Computed values

r²SCAN+rVV10 run on amorphous 46.2HfO2-38.5TiO2-9.9La2O3-5.5SiO2 (mol%) (remark: a learned potential made the glass) finished: specific heat capacity in the harmonic approximation at 100 K = 0.151 kJ/(kg K), specific heat capacity in the harmonic approximation at 150 K = 0.228 kJ/(kg K), specific heat capacity in the harmonic approximation at 200 K = 0.288 kJ/(kg K), specific heat capacity in the harmonic approximation at 250 K = 0.333 kJ/(kg K), specific heat capacity in the harmonic approximation at 300 K = 0.366 kJ/(kg K), specific heat capacity in the harmonic approximation at 400 K = 0.409 kJ/(kg K)
r²SCAN+rVV10 run on a-Si36C40N24 (ρ = 2.122 g/cm³) (remark: a learned potential made the glass) finished: specific heat capacity in the harmonic approximation at 100 K = 0.218 kJ/(kg K), specific heat capacity in the harmonic approximation at 150 K = 0.393 kJ/(kg K), specific heat capacity in the harmonic approximation at 200 K = 0.551 kJ/(kg K), specific heat capacity in the harmonic approximation at 250 K = 0.683 kJ/(kg K), specific heat capacity in the harmonic approximation at 300 K = 0.792 kJ/(kg K), specific heat capacity in the harmonic approximation at 400 K = 0.951 kJ/(kg K)
r²SCAN+rVV10 run on amorphous 86.4HfO2-8La2O3-5.7Al2O3 (mol%) (remark: a learned potential made the glass) finished: specific heat capacity in the harmonic approximation at 100 K = 0.124 kJ/(kg K), specific heat capacity in the harmonic approximation at 150 K = 0.183 kJ/(kg K), specific heat capacity in the harmonic approximation at 200 K = 0.230 kJ/(kg K), specific heat capacity in the harmonic approximation at 250 K = 0.265 kJ/(kg K), specific heat capacity in the harmonic approximation at 300 K = 0.290 kJ/(kg K), specific heat capacity in the harmonic approximation at 400 K = 0.323 kJ/(kg K)
r²SCAN+rVV10 run on amorphous Si58B42 oxide (remark: a learned potential made the glass; the cells have voids) finished: specific heat capacity in the harmonic approximation at 500 K = 1.05 kJ/(kg K), specific heat capacity in the harmonic approximation at 600 K = 1.13 kJ/(kg K)